* ZnBa2B2S6 [C2/m]: r²SCAN+SOC r2SCAN gap with the coupling 1.43 eV
* interface of BaTiO3 with PbSnO3, coherently strained to (001)-oriented La0.5Bi0.5Sc0.5In0.5O3: a dielectric-dependent hybrid+SOC hole barrier from the first layer into the second -0.281 eV, theoretical first layer's gap 3.058 eV, theoretical second layer's gap 3.000 eV
* RbGe3NbO9 [P-6c2]: DFT-r2SCAN static dielectric constant 9.8
* In2Mg4N [I41/amd]: DFT-r2SCAN shear modulus 50 GPa, Young's modulus 119 GPa
* AuCu3-type Sn3Th: DFT-r2SCAN shear modulus 28.6 GPa, Young's modulus 76.1 GPa, Poisson ratio 0.33, density 9.15 g/cm³, hydrostatic bulk modulus 74.2 GPa, universal anisotropy index 0.84; vs experiment: density = 9.3 g/cm³ (L12, 298 K, X-ray powder diffraction)
* SrO2 [P42/mnm]: DFT-HSE06 theoretical least direct gap 5.80 eV, theoretical band gap with spin-orbit coupling 5.26 eV
* MgFe2NbO6 [P1]: r²SCAN+U shifted to the HSE06 gap refractive index at 589 nm (nearly perpendicular to the ab plane) 2.25, refractive index at 589 nm (at 56° from b) 2.38, refractive index at 589 nm (at 26° from a) 2.40
* HfPd5 [C2/m]: DFT-r2SCAN nearest neighbours (Pd–Pd) 2.78 Å, nearest neighbours (Hf–Pd) 2.79 Å